Calculated properties

formula & symmetry & method & remark & result \\
\hline
InSbS$_4$ & P2/m & r²SCAN + spin-orbit coupling & The undoped crystal's own electrons and holes change the coefficient by 10 μV/K or more up to 10¹⁸ per cm³ at 600 K and up to 10¹⁹ at 900 K, and the second set's often at heavier doping and lower temperature too. Those values, of which some even have their sign reversed, hang on the gap, and on giving electrons and holes the same relaxation time. r2SCAN usually makes a gap too narrow. HSE06 gives these bands a gap of 1.13 eV & thermopower S at 300 K (undoped, direction of third-highest electrical conductivity) -355 μV/K; thermopower S at 600 K (undoped, direction of third-highest electrical conductivity) -232 μV/K; thermopower S at 900 K (undoped, direction of third-highest electrical conductivity) -151 μV/K \\
Ir$_5$Pd & Cmmm & r2SCAN & - & heat of formation 0.09 eV atom⁻¹ \\